Calculated properties

Boltzmann equation in r2SCAN predicts that BaW4O12 in Im-3m (remark: without scattering by electrons; metallic, and in good metals electrons carry most of the heat; the lattice part leaves out scattering by electrons, so may be too high) has a κ_L anisotropy (max/min) at 300 K from the r²SCAN phonon BTE of 1.00, a lattice thermal conductivity along the least conductive direction at 300 K (r2SCAN) of 18.34 W m⁻¹ K⁻¹ and a r2SCAN BTE lattice thermal conductivity at 300 K, averaged over x, y and z of 18.34 W m⁻¹ K⁻¹.
Boltzmann equation in r2SCAN predicts that Y2CTe in P63/mmc (remark: without scattering by electrons; metallic, and in good metals electrons carry most of the heat; the lattice part leaves out scattering by electrons, so may be too high) has a κ_L anisotropy (max/min) at 300 K from the r²SCAN phonon BTE of 1.14, a smallest principal value of the lattice thermal conductivity tensor at 300 K from the Boltzmann transport equation with r²SCAN of 5.31 W m⁻¹ K⁻¹ and a r2SCAN BTE lattice thermal conductivity at 300 K, averaged over x, y and z of 5.55 W m⁻¹ K⁻¹.
Boltzmann equation in r2SCAN+rVV10 predicts that Na4NpO5 in I4/m (remark: without scattering by spins) has a κ_L anisotropy (max/min) at 300 K from the r²SCAN phonon BTE of 1.58, a smallest principal value of the lattice thermal conductivity tensor at 300 K from the Boltzmann transport equation with r²SCAN of 5.58 W m⁻¹ K⁻¹ and an average lattice thermal conductivity at 300 K (r2SCAN+rVV10) of 6.66 W m⁻¹ K⁻¹.
Boltzmann equation in r2SCAN predicts that BaCaCoN2 in C2/m (remark: without scattering by spins) has a κ_L anisotropy (max/min) at 300 K from the r²SCAN phonon BTE of 1.71, a smallest principal value of the lattice thermal conductivity tensor at 300 K from the Boltzmann transport equation with r²SCAN of 3.52 W m⁻¹ K⁻¹ and a directionally averaged lattice contribution to the thermal conductivity at 300 K (DFT, r2SCAN) of 4.84 W m⁻¹ K⁻¹.